Crystal, Symmetry, Method, E_form [eV per atom], lab value
chalcopyrite CdSiAs2, I-42d, r²SCAN, -0.20, formation enthalpy -74.5 kJ/mol
CsIn3Cl8, P-3m1, r2SCAN+rVV10, -1.45, -
orthorhombic CrB, -, "PET-OMat (a learned potential that was trained on PBE), at its own relaxed structure and not DFT's", -0.53, "formation enthalpy -78.9 kJ/mol (orthorhombic, 298 K)"
orthorhombic Cr2Ca3O7, "Cmc21, orthorhombic", r2SCAN+U, -2.75, -
monoclinic La8Si3Sb3, "C2, monoclinic", r2SCAN+rVV10, -1.05, -
orthorhombic Al2Ru2Co, "Imm2, orthorhombic", PET-OMat-S (machine-learned potential), -0.21, -
perovskite MgKF3, -, vdW-DF2, -3.64, -
monoclinic InTiHf4, "C2/m, monoclinic", r²SCAN, -0.05, -
tetragonal Zn2MgF6, "P42/mnm, tetragonal", r²SCAN, -3.00, -
SnGe2O6, Ima2, HSE06, -1.53, -
CuAl3PN5, P21, r²SCAN, -1.07, -
tetragonal Sn2AgRhLi4, "P-4m2, tetragonal", r²SCAN, -0.43, -
tetragonal CuZr2Si, "P4/mbm, tetragonal", r²SCAN, -0.58, -
orthorhombic AlAu4Pd, "Amm2, orthorhombic", r²SCAN, -0.25, -
tetragonal RhMg2, "I4/mmm, tetragonal", r²SCAN, -0.43, -
tetragonal ULiF5, "I41/a, tetragonal", r2SCAN+U, -3.80, -